Simulation summary

At the DFT (LDA) level, defect chalcopyrite manganese gallium selenide (remark: other calculations of this phase find no net moment) shows a magnetic moment of 5.00 μB per formula unit.

At the GAM level, Pb₃Fe₂V in Cmmm (remark: another spin order may be lower) shows a magnetic moment of 6.39 μB per formula unit.

At the DFT (r2SCAN) level, ZnNi₂LiH₆ in P4/mmm shows a magnetic moment of 0.00 μB per formula unit.

At the DFT (r2SCAN) level, Ga₂RuMn in Fm3̄m shows a magnetic moment of 3.47 μB per formula unit.

At the r²SCAN+U level, CaCr2O4 in Cmcm shows a magnetic moment of 0.00 μB per formula unit.

At the optB88-vdW level, W₂VS₄ in C2/m (remark: another spin order may be lower) shows a magnetic moment of 2.60 μB per formula unit.

At the DFT (r2SCAN) level, ZrScP₂ in P6₃/mmc shows a magnetic moment of 0.00 μB per formula unit.

According to WC, TiZrCrRu in P4mm (remark: another spin order may be lower) has a magnetic moment of 1.48 μB per formula unit.